DFT results

When Sr2Ca2Be3SO4F12 in P-4m2, #115 is calculated with r²SCAN, the conventional cell volume (24 atoms) is 311.0 Å³. When LiNbIrAl intermetallic in P4_222, #93 is calculated with r²SCAN, the cell volume V is 237.5 Å³ and the number of atoms in the cell is 16.